Simulation summary

According to SevenNet-l3i5 (machine-learned potential), Cd4Mg2Se3STe2 (C2) has a cell volume of 729.5 Å³ and a number of atoms in the cell of 24.

At the PBE0 level, rock salt yttrium nitride (Fm-3m) shows a cell volume (8 atoms) of 116.4 Å³.

At the DFT (r2SCAN) level, YMg6Ni6 (Immm) shows a cell volume of 396.2 Å³ and a number of formula units Z of 2.

At the PBE+D3 level, copper aluminum ditelluride (CuAlTe2) (Amm2) shows a cell volume (8 atoms) of 199.8 Å³ and a volume per atom of 24.98 Å³.

At the HISS level, NaLiCl2 (Amm2) shows a cell volume (8 atoms) of 189.7 Å³.

At the AM05 level, Ti3Fe3Ir3InGa2 (Imm2) shows a cell volume of 323.3 Å³ and a number of atoms in the cell of 24.

At the DFT (PBEsol) level, V3Mo4 (R-3) shows a cell volume (hexagonal axes) of 597.2 Å³ and a number of formula units Z of 6.

According to DFT (r2SCAN), Rh6Mg4InGa (I4/mmm) has a cell volume of 355.8 Å³, a number of atoms in the cell of 24 and a volume per atom of 14.83 Å³.

According to DFT (r2SCAN), CuAuGa2O4 (P-6m2) has a cell volume (8 atoms) of 91.68 Å³.

According to DFT (PBEsol), HfPtSi (Pnma) has a cell volume of 189.4 Å³ and a number of atoms in the cell of 12.

According to vdW-DF2, USi2 (I41/amd) has a cell volume (Z = 4) of 239.3 Å³ and a volume per atom of 19.94 Å³.

At the PET-MAD-S 1.6+D3(BJ) (machine-learned potential) level, BaAu2F12 (P-4m2) shows a cell volume (15 atoms) of 253.9 Å³.

According to DFT (PBEsol), YTeF (R-3m) has a cell volume (hexagonal axes, 18 atoms) of 425.6 Å³.

At the r²SCAN+rVV10 level, C6H6BrClKNO3S (P21/c) shows a cell volume of 1006 Å³, a number of atoms in the cell of 80 and a volume per atom of 12.58 Å³.

At the r²SCAN+rVV10 level, orthorhombic strontium hafnate (Pnma) shows a cell volume (Z = 4) of 270.8 Å³ and a volume per atom of 13.54 Å³.

According to DFT (r2SCAN), Y5Os2O12 (C2/m) has a cell volume (Z = 2) of 497.4 Å³.